With r2SCAN, we obtain for ZnAg5Ca2 (Cmcm) a ρλ along the worst axis of 27.5 ×10⁻¹⁶ Ω m².
With r2SCAN, we obtain for CuNaS2 (Pnnm) an effective hole mass parallel to b of 2.0 m₀, an effective mass of holes in the c direction of 2.6 m₀ and a hole effective mass along [100] of 2.7 m₀.
With RPBE, we obtain for the (001) surface of Y8Bi5Sn3Te24 (Cm) an energy of adsorption of CO (GGA-RPBE) of -0.01 eV.
Calculations on chalcopyrite AlAgS2 with TASK yield a calculated electronic band gap of 3.65 eV. As measured, AlAgS2 (I-42d) has a band gap of 3.13 eV (chalcopyrite).
Calculations on MnBe4Al (F-43m) with r2SCAN yield a modulus of rigidity (G) of 132 GPa and a Young's modulus of 291 GPa.
Calculations on Al5CoCr (P4/mmm) with r2SCAN yield a site-resolved magnetic moment (Cr) of 3.16 μ_B and a site-resolved magnetic moment (Co) of 0.36 μ_B.
With r2SCAN+rVV10, we obtain for a-(Al2O3)0.667(SiO2)0.333 (remark: a learned potential made the glass) a specific mass of 3.02 g cm⁻³.
Calculations on the 193Ir Mössbauer spectrum of Mg2Ir3PdSn4 (P-4m2) with r2SCAN yield a site-averaged isomer shift δ_IS (rel. to Ir metal) of -0.14 mm/s.